DFT results

We ran r2SCAN on triclinic Bi2O3(SeO4) in P1 and found that its elastic modulus c24 is -0.2 GPa, its elastic modulus c25 is -0.1 GPa, its elastic modulus c26 is 12.6 GPa, its elastic modulus c34 is -0.1 GPa, its elastic modulus c35 is -0.1 GPa and its elastic modulus c36 is 1.7 GPa.
We ran r2SCAN with spin–orbit coupling on hole carriers in benitoite-type KCaP3O9 and found that its Seebeck coefficient (1e+18 cm⁻³ doping, 600 K) is 770 μV K⁻¹, its Seebeck coefficient (1e+19 cm⁻³ doping, 600 K) is 572 μV K⁻¹, its Seebeck coefficient (1e+20 cm⁻³ doping, 600 K) is 373 μV K⁻¹ and its Seebeck coefficient (1e+21 cm⁻³ doping, 600 K) is 173 μV K⁻¹.
When II-Ni4Nb2O9 (at T = 600 K) is calculated with r2SCAN+U, the cubic force at classical thermal amplitudes (% of harmonic) is 22, the percent of heat-carrying phonon scattering due to four-phonon processes is 8 and the coherence contribution to lattice thermal conductivity in percent is 29.
We ran PBEsol on rhombohedral Pd4CdO8 in R-3m and found that its electronic density of states near the Fermi level (within about 0.4 eV) is 0.610 states/eV per atom.
When GaN/In0.125Al0.125Ga0.75N on GaN(0001) is calculated with HSE06 with spin–orbit coupling, the Ec(In0.125Al0.125Ga0.75N) - Ec(GaN) is -0.200 eV, the calculated bandgap of GaN is 3.223 eV and the calculated bandgap of In0.125Al0.125Ga0.75N is 2.932 eV.
When Mg6ZnFeO8 in Cmmm is calculated with r2SCAN+U, the modulus of rigidity is 94.7 GPa, the Young's modulus E is 240 GPa, the Poisson's coefficient ν is 0.27, the volumetric mass density is 4.32 g cm⁻³, the B is 172 GPa and the universal elastic anisotropy index is 1.5.
We ran r2SCAN+rVV10 on trigonal silver dicyanamide (AgC2N3) in P3121 and found that its energy above hull (E_hull) is 411 meV per atom, its E_coh is 5.11 eV per atom and its volumetric mass density is 3.60 g cm⁻³.
We ran r2SCAN on gamma-copper(I) bromide and found that its electron Fröhlich parameter αe is 0.681, its electron-polaron binding energy Eb is 13 meV, its m*_pol (electron) is 0.21 m₀, its Fröhlich coupling constant α for holes is 1.71, its E_bind of the hole polaron is 34 meV and its polaron-renormalized hole effective mass is 1.9 m₀.